Calculated properties

Within PBEsol, AlGa3Sc2N6 (No. 12) is found to have a softest optical mode frequency at q = 0 (negative if unstable) of 116.0 1/cm.